DFT results

a CH/ZrNI van der Waals heterostructure was studied in HSE06 with r2SCAN's spin-orbit shift, where its calculated band gap Eg of ZrNI equals 1.17 eV and its calculated band gap Eg of CH equals 4.32 eV.
a HfS2/MoTe2 van der Waals heterostructure was studied in HSE06 with r2SCAN's spin-orbit shift, where its calculated band gap Eg of MoTe2 equals 1.37 eV and its calculated band gap Eg of HfS2 equals 2.01 eV.